| crystal | space group | functional | real part ε1 of the complex permittivity for 633 nm light | optical dielectric constant (imaginary part, 633 nm) |
|---|---|---|---|---|
| Pt4Ca2Ge3 | Cmce | r²SCAN | -6.4 | 15 |
| Al4IrNiY2 | Amm2 | r²SCAN | -1.6 | 19 |
| Cu2RhMg | I-4m2 | r²SCAN | -4.1 | 19 |
| Cu5Pd6Te | Immm | r²SCAN | -7.8 | 19 |
| HfTaSb | I4/mmm | r²SCAN | 5.5 | 19 |
| CoFe4 | C2/m | r²SCAN | -3.9 | 19 |
| TmTe3 | Cmcm | r2SCAN+rVV10 | -3.8 | 2.7 |
| Pd5Sc6Ge | P2/m | r²SCAN | -4.1 | 7.1 |